DFT results

compound & space group & system & theory & remark & result \\
\hline
rhombohedral Se & R-3 & at 3 GPa & r2SCAN+D3(BJ) & doubtful & electron effective mass 0.28 electron masses \\
wurtzite-kesterite ZnAg₂SiS₄ & - & V(Ag) center, Wyckoff position 2a (0, 0.15, 0) & HSE06 hybrid DFT & - & transition level above valence band (0/-1) 0.17 eV; transition level below conduction band (0/-1) 2.78 eV \\
MoNbZr₂N₄ & Pmm2, no. 25 & - & PET-OMat-S (machine-learned potential) & - & lowest optical phonon at the zone centre (negative if imaginary) 126.6 cm⁻¹ \\
Ba2Au3Sn4As & P-4m2 & - & r2SCAN meta-GGA & - & volume 26.7 Å³ per atom \\